First-principles data

Co4AgIr (P4/mmm) | PET-OMat-S (machine-learned potential) | unit cell volume 76.25 Å³ | number of formula units Z 1
Li2AgBiSe3 (P-1) | r²SCAN+rVV10 | unit cell volume (Z = 2) 328.7 Å³